Calculated properties

We ran DFT (r2SCAN) on Mg₂In₅ (No. 127) and found that its ΔE_hull is 0.0 meV/atom, its cohesion energy is 2.30 eV atom⁻¹, its N(E_F) is 0.41 per eV per atom, its unrenormalized Sommerfeld coefficient γ_0 is 6.72 mJ/(mol K²) and its theoretical density is 6.05 g/cm3.
When ZrPTe (No. 129) is calculated with r2SCAN+rVV10, the ΔE_hull is 9 meV/atom, the cohesion energy is 5.10 eV atom⁻¹, the N(E_F) is 0.23 per eV per atom, the unrenormalized Sommerfeld coefficient γ_0 is 1.65 mJ/(mol K²), the theoretical density is 6.06 g/cm3 and the DFT+SOC formation energy is -1.084 eV atom⁻¹.
When the (100) surface of La2Pd2Cu (Immm) (6.8 Å film) is calculated with PBEsol+DMFT, the linear specific heat coefficient γ is 11.645 mJ/(mol K²).
We ran DFT (r2SCAN) on Y₂HfNi₉ (No. 166) and found that its ΔE_hull is 74 meV/atom, its cohesion energy is 5.03 eV atom⁻¹, its N(E_F) is 0.85 per eV per atom, its unrenormalized Sommerfeld coefficient γ_0 is 23.9 mJ/(mol K²), its theoretical density is 8.97 g/cm3 and its DFT+SOC formation energy is -0.325 eV atom⁻¹.
When amorphous Si₀.₆H₀.₂₇N₀.₁₃ (density 1.966 g/cm³) is calculated with r2SCAN+rVV10 (remark: a learned potential made the glass), the vibrational entropy (300 K) is 1.83 k_B per atom and the zero point energy E_ZP is 112 meV/atom.
When La₄Ni₃Pt (No. 25) is calculated with DFT (r2SCAN), the ΔE_hull is 7 meV/atom, the cohesion energy is 4.93 eV atom⁻¹, the N(E_F) is 0.76 per eV per atom, the unrenormalized Sommerfeld coefficient γ_0 is 14.40 mJ/(mol K²), the theoretical density is 8.21 g/cm3 and the DFT+SOC formation energy is -0.504 eV atom⁻¹.
When CeEuNi₂Sn₄ (No. 38) is calculated with DFT (r2SCAN), the ΔE_hull is 1 meV/atom, the cohesion energy is 4.16 eV atom⁻¹, the N(E_F) is 0.60 per eV per atom, the unrenormalized Sommerfeld coefficient γ_0 is 11.28 mJ/(mol K²), the theoretical density is 7.90 g/cm3 and the DFT+SOC formation energy is -0.600 eV atom⁻¹.
When Ni₉PdSb₂ (No. 123) is calculated with DFT (r2SCAN), the ΔE_hull is 86 meV/atom, the cohesion energy is 4.29 eV atom⁻¹, the N(E_F) is 0.79 per eV per atom, the unrenormalized Sommerfeld coefficient γ_0 is 22.2 mJ/(mol K²), the theoretical density is 9.88 g/cm3 and the DFT+SOC formation energy is -0.032 eV atom⁻¹.
We ran r2SCAN+rVV10 on RhGeS3 (P21/m) and found that its ΔE_hull is 71 meV/atom, its cohesion energy is 4.28 eV atom⁻¹, its N(E_F) is 0.33 per eV per atom, its unrenormalized Sommerfeld coefficient γ_0 is 3.90 mJ/(mol K²) and its theoretical density is 4.92 g/cm3.
We ran DFT (r2SCAN) on Ca₃Mg₂Ni₁₃ (No. 166) and found that its ΔE_hull is 19 meV/atom, its cohesion energy is 4.01 eV atom⁻¹, its N(E_F) is 0.71 per eV per atom, its unrenormalized Sommerfeld coefficient γ_0 is 30.2 mJ/(mol K²) and its theoretical density is 6.25 g/cm3.
We ran PBEsol+DMFT on Ta₃NbVN₅ (No. 156) and found that its linear specific heat coefficient γ is 1.30 mJ/(mol K²).
We ran PBEsol+DMFT on WMnCoGa (No. 139) and found that its linear specific heat coefficient γ is 11.880 mJ/(mol K²).